Simulation summary

Task: estimate the r2SCAN with HSE06 band edges result for N replacing O in barium carbonate in Pmmn, No. 59 (Wyckoff 4e, x = 0.25, y = 0.55, z = 0.63).
Answer: ZPL of the conduction-band-to-defect transition (initial charge state 0) 3.65 eV, Franck–Condon relaxation energy on electron trapping by the 0 charge state 1.28 eV, ⟨ħω⟩ (e⁻ capture, initial q = 0) 85 meV, classical nonradiative multiphonon (NMP) barrier for electron capture in charge state 0 1.09 eV, photoluminescence peak energy for radiative recombination of a conduction-band electron with the defect in charge state 0 2.37 eV and spectral width of the emission at T = 300 K (e⁻ capture, initial q = 0) 0.81 eV

Q: What does HSE12s give for AgCuHgSnTe4 in I-4 (at 2 GPa)?
A: The computed minimum direct band gap is 0.419 eV.